{"compound": "monoclinic U3Pt4Ga2", "space_group": "No. 12", "method": "DFT (r2SCAN)", "plasma frequency [eV]": 2.07, "rms Fermi velocity [×10⁵ m/s]": 2.21, "resistivity times mean free path [×10⁻¹⁶ Ω m²]": 29.2, "lowest plasma frequency [eV]": 1.39, "highest plasma frequency [eV]": 2.92, "resistivity times mean free path along best axis [×10⁻¹⁶ Ω m²]": 16.5}